SrNiAl₃ in Pnma, orthorhombic by DFT (r2SCAN) => E_form -0.4 eV per atom
YSi₄B₁₈C in C2/m, monoclinic by DFT (r2SCAN) => occupation n_2p per C atom 3.2, occupied C 2p band center relative to the valence band maximum -3.29 eV
KZnSb in P6₃/mmc, hexagonal by r²SCAN+rVV10 => compression modulus 30 GPa
MnGeO4 in Cmmm, at 600 K by r²SCAN+U => phonon frequency below which 50% of the heat is carried 142 cm⁻¹, phonon frequency below which 90% of the heat is carried 339 cm⁻¹
TiMnCoGe in F4̄3m, cubic, at 300 kelvin by DFT (r2SCAN) => third-order anharmonic force in classically sampled thermal configurations as a percent of the harmonic force 10, four-phonon scattering as a percentage of all scattering of heat-carrying phonons 10, percentage of κ_lat carried by phonon coherences 0.00
PuPt₂ (111) surface in Fd3̄m, cubic, terminated by half a layer of Pt, with Pu beneath by DFT (r2SCAN) => γ_surf 1.7 J m⁻²
ordered Sr₁.₅Ca₀.₅NpN₃ in C2/m, monoclinic by DFT (r2SCAN) => avg. Bader vol. (Sr) 17.4 Å³, avg. Bader vol. (Ca) 12.4 Å³, avg. Bader vol. (Np) 16.9 Å³, avg. Bader vol. (N) 16.5 Å³
Pd (111) on tungsten carbide-structured MoC (101̄0) by r²SCAN+rVV10 => reversible work per unit area to separate the interface into two free surfaces 4.57 J m⁻², work of adhesion (capped at twice the metal surface energy) 3.78 J m⁻², Young's contact angle 0 deg, interfacial separation 1.72 Å